Simulation summary

CuAu-I ordered InGaAs2 by MACE-MPA-0 (machine-learned potential) -> unit cell volume 107.1 Å³, number of formula units Z 1